Computed values

We ran r2SCAN+rVV10 on SnTe (space group P6$_{3}$/mmc) and found that its energy above the convex hull is 68 meV per atom, its cohesive energy is 3.20 eV/atom, its DOS at the Fermi level is 0.15 per eV per atom, its unenhanced Sommerfeld coefficient γ is 0.72 mJ/(mol K²), its crystal density is 6.35 g/cc and its E$_{form}$ (SOC) is -0.203 eV/atom. When SnTe (Fm-3m) is measured, the cohesive energy is 568 kJ/mol, or 2.94 eV per atom (heats of formation) and the density is 6.45 g/cm³ (298 K). When SnTe (cubic, Fm-3m) is measured, the formation enthalpy is -61.1 kJ/mol.
We ran r²SCAN on Ni8GaSb2 (space group C2/m) and found that its energy above the convex hull is 105 meV per atom, its cohesive energy is 4.19 eV/atom, its DOS at the Fermi level is 0.75 per eV per atom, its unenhanced Sommerfeld coefficient γ is 19.4 mJ/(mol K²), its crystal density is 9.34 g/cc and its E$_{form}$ (SOC) is -0.087 eV/atom.
When NdP$_{2}$Rh$_{2}$ (space group P4/nmm) is calculated with r²SCAN, the energy above the convex hull is 8 meV per atom, the DOS at the Fermi level is 0.45 per eV per atom, the unenhanced Sommerfeld coefficient γ is 5.35 mJ/(mol K²) and the crystal density is 8.30 g/cc.
When La$_{2}$O$_{10}$Ti$_{3}$V (space group I$\bar{4}$m2) is calculated with r²SCAN, the energy above the convex hull is 59 meV per atom, the cohesive energy is 6.81 eV/atom, the DOS at the Fermi level is 0.16 per eV per atom, the unenhanced Sommerfeld coefficient γ is 6.1 mJ/(mol K²) and the crystal density is 5.66 g/cc.
When Rb$_{2}$S$_{6}$TiU$_{2}$ (space group C2/m) is calculated with r2SCAN+rVV10, the energy above the convex hull is 38 meV per atom, the cohesive energy is 5.08 eV/atom, the DOS at the Fermi level is 0.31 per eV per atom, the unenhanced Sommerfeld coefficient γ is 7.9 mJ/(mol K²), the crystal density is 4.81 g/cc and the E$_{form}$ (SOC) is -1.713 eV/atom.
When Ca3MgAg8 (space group R3m) is calculated with r²SCAN, the energy above the convex hull is 34 meV per atom, the cohesive energy is 2.80 eV/atom, the DOS at the Fermi level is 0.43 per eV per atom, the unenhanced Sommerfeld coefficient γ is 12.2 mJ/(mol K²) and the crystal density is 6.55 g/cc.
We ran r²SCAN on NiPtRh (space group I4mm) and found that its energy above the convex hull is 38 meV per atom, its cohesive energy is 5.31 eV/atom, its DOS at the Fermi level is 0.96 per eV per atom, its unenhanced Sommerfeld coefficient γ is 6.78 mJ/(mol K²), its crystal density is 14.7 g/cc and its E$_{form}$ (SOC) is -0.045 eV/atom.
We ran r²SCAN on Pa2S3 (space group Pnma) and found that its energy above the convex hull is 0.0 meV per atom, its cohesive energy is 6.22 eV/atom, its DOS at the Fermi level is 0.52 per eV per atom, its unenhanced Sommerfeld coefficient γ is 6.15 mJ/(mol K²), its crystal density is 8.59 g/cc and its E$_{form}$ (SOC) is -1.906 eV/atom.
When Bi$_{2}$In$_{3}$Mg$_{8}$ (space group Cmmm) is calculated with r²SCAN, the energy above the convex hull is 79 meV per atom, the cohesive energy is 2.08 eV/atom, the DOS at the Fermi level is 0.32 per eV per atom, the unenhanced Sommerfeld coefficient γ is 9.8 mJ/(mol K²), the crystal density is 4.63 g/cc and the E$_{form}$ (SOC) is -0.115 eV/atom.
When CaIn$_{2}$Mg (space group P4/mmm) is calculated with r²SCAN, the energy above the convex hull is 75 meV per atom, the cohesive energy is 2.52 eV/atom, the DOS at the Fermi level is 0.46 per eV per atom, the unenhanced Sommerfeld coefficient γ is 4.36 mJ/(mol K²) and the crystal density is 4.85 g/cc.
We ran r2SCAN+rVV10 on BaPdSr$_{3}$ (space group I4mm) and found that its energy above the convex hull is 5 meV per atom, its cohesive energy is 2.77 eV/atom, its DOS at the Fermi level is 0.67 per eV per atom, its unenhanced Sommerfeld coefficient γ is 7.85 mJ/(mol K²) and its crystal density is 3.59 g/cc.
When Mo$_{4}$Se$_{10}$Ta (space group P1) is calculated with r2SCAN+rVV10, the energy above the convex hull is 6 meV per atom, the cohesive energy is 4.74 eV/atom, the DOS at the Fermi level is 0.31 per eV per atom, the unenhanced Sommerfeld coefficient γ is 11.1 mJ/(mol K²), the crystal density is 7.24 g/cc and the E$_{form}$ (SOC) is -0.785 eV/atom.